Computed values

Compound, Space group, Theory, Result
In2Au9Sr3, "Immm, no. 71", r²SCAN, unit cell volume 642.3 Å³; number of formula units Z 2
Sn2Ge3Si3, Cm, GGA-PBEsol, cell volume V 390.2 Å³; number of formula units Z 2; volume per atom 24.39 Å³
B2Se3, "Pnma, no. 62", r2SCAN+rVV10, volume of the unit cell 488.0 Å³; number of atoms in the cell 20
Sn2Ni3Pt3, "P-4m2, no. 115", GGA-PBEsol, volume of the conventional unit cell (8 atoms) 114.9 Å³; volume per atom 14.36 Å³
NiCu, P-6m2, PET-OMat-S (machine-learned potential), volume of the conventional unit cell (Z = 5) 112.3 Å³; volume per atom 11.23 Å³
CsSbO2, C2/c, r²SCAN, conventional cell volume 385.1 Å³; number of atoms in the cell 16
InZn2Pd4Zr, "P4/mmm, no. 123", r²SCAN, cell volume 128.2 Å³; number of atoms in the cell 8
Ga3Al4P6Sb, R3m, r²SCAN, conventional cell volume (hexagonal axes) 904.6 Å³; number of formula units Z 3; volume per atom 21.54 Å³